First-principles data

Ba2CaMnO6 (Fm-3m, No. 225) by GGA-PBEsol (remark: another spin order may be lower) -> total magnetic moment 1.00 μB per formula unit
Mo2Ni3P (P6_3/mmc, No. 194) by r²SCAN -> total magnetic moment 1.25 μB per formula unit
L12 CoNi3 (Pm-3m, No. 221) by GGA-PBEsol -> total spin moment 3.68 μB/formula unit
Ag3PO4 (C2/c, No. 15) by r²SCAN -> magnetic moment 0.00 μB/formula unit
Sn(CN2)2 (Pbcn, No. 60) by r2SCAN+rVV10 -> magnetic moment 0.00 μB per formula unit
Bi2Sb (Imma) by r2SCAN+rVV10 -> M_tot per f.u. 0.00 μ_B
Mn6Mo2W (Fmmm, No. 69) by LDA (remark: doubtful; another spin order may be lower) -> total spin moment 9.59 μB per formula unit
monoclinic Cr5Te8 by r²SCAN -> net magnetisation 14.51 μB per formula unit
BaNb8O14 (Pbam, No. 55) by r²SCAN -> magnetic moment per formula unit 0.00 μB
MnCo3Ga2 (P4/nmm) by r²SCAN -> total spin moment 0.00 μB per formula unit
FeNiB2 (Amm2, No. 38) by TPSS (remark: other calculations of this phase find no net moment) -> magnetic moment 1.26 μB/formula unit
MnMoN2 (P6_3/mmc, No. 194) by LDA (remark: other calculations of this phase find no net moment) -> total spin moment 2.10 μB per formula unit
Li3CdIn (R3m) by GGA-PBEsol -> total magnetic moment 0.00 μB/formula unit
Sr10MnRu4O20 (I4/mmm, No. 139) by r2SCAN+U -> total magnetic moment per formula unit 0.74 μB
Mg4NiSb (Cmce, No. 64) by r²SCAN -> net magnetic moment 0.00 μB per formula unit
TlI (Cmcm, No. 63) by r²SCAN -> net moment 0.00 μB/formula unit